Crystal; Symmetry; Theory; Result
cobalt zirconium hexafluoride; R-3; r²SCAN+rVV10; "unit cell volume (hexagonal axes) 325.2 Å³; number of formula units Z 3"
Y2Sc2AlN5; C2/m; DFT (r2SCAN); unit cell volume (20 atoms) 242.9 Å³
C12H8CdN8S2; P-1; r²SCAN+rVV10; "unit cell volume 356.8 Å³; number of formula units Z 1"
Ti3SnO; Cmcm; DFT (r2SCAN); "unit cell volume 296.2 Å³; number of atoms in the cell 20"
BaAg2InSe4; I-42m; hybrid DFT (HSE06); unit cell volume (16 atoms) 440.7 Å³
C20H18Br4Cl2I2N2O2; P-1; r²SCAN+rVV10; "unit cell volume 651.0 Å³; number of atoms in the cell 50"
Al8C3N4; R-3m; DFT-PBE; unit cell volume (hexagonal axes, 45 atoms) 508.9 Å³
Ca4Zr3O10; I4/mmm; hybrid DFT (HSE06); unit cell volume (Z = 2) 475.9 Å³
alpha-titanium; P63/mmc; DFT-PBE; "unit cell volume (2 atoms) 34.79 Å³; volume per atom 17.39 Å³"
GdReOs; Cmcm; DFT (r2SCAN); unit cell volume (Z = 8) 442.3 Å³
Mg2SSe; R-3m; MACE-MPA-0 (machine-learned potential); "unit cell volume (hexagonal axes) 230.9 Å³; number of formula units Z 3; volume per atom 19.24 Å³"
Pt3Rh; Pm-3m; DFT-PBEsol; unit cell volume (Z = 1) 58.53 Å³
cadmium selenate; Cmcm; MACE-MPA-0 (machine-learned potential); unit cell volume (Z = 4) 368.2 Å³
YSc2In2N5; Immm; DFT-PBEsol; unit cell volume (Z = 2) 248.2 Å³
BaSr5Ca2; Pbam; DFT (r2SCAN); "unit cell volume 867.0 Å³; number of formula units Z 2; volume per atom 54.19 Å³"
Zn2SnSiP4; C2; PET-OMAD-S (machine-learned potential); "unit cell volume 327.0 Å³; number of formula units Z 2"